DFT results

* LiCs2SbI6 in Fm-3m: r2SCAN cell volume 1732 Å³, number of formula units Z 4
* MoTa3Zr2 in R-3m: r2SCAN unit cell volume (hexagonal axes) 354.8 Å³, number of formula units Z 3, volume per atom 19.71 Å³
* SrCa2Pd2 in P4/mbm: r²SCAN+SOC volume of the conventional unit cell (Z = 2) 267.4 Å³
* SnHg2Cu2Se5 in C2: r2SCAN cell volume V (Z = 4) 1024 Å³
* WZrN2 in R-3m: CHGNet 0.3.0 (machine-learned potential) unit cell volume (hexagonal axes, Z = 3) 136.4 Å³, volume per atom 11.37 Å³
* lanthanum chloromolybdate in Pc: r2SCAN conventional cell volume 450.5 Å³, number of atoms in the cell 28
* NiFe4Ti3O12 in P1: r²SCAN+U volume of the unit cell (20 atoms) 207.0 Å³, volume per atom 10.35 Å³
* CuPt-ordered In2AsSb in R3m: rMS-RPBEl conventional cell volume (hexagonal axes, 12 atoms) 389.6 Å³
* CH6F6N3As in R-3m: r²SCAN+D3(BJ) unit cell volume (hexagonal axes) 959.7 Å³, number of atoms in the cell 102
* NaCeSe2 in R-3m: MACE-MPA-0 (machine-learned potential) cell volume (hexagonal axes, 12 atoms) 338.6 Å³
* MoHfN2 in P-3m1: PBEsol conventional cell volume (4 atoms) 42.66 Å³, volume per atom 10.67 Å³
* PaPt in Pm-3m: PBE cell volume 43.14 Å³, number of atoms in the cell 2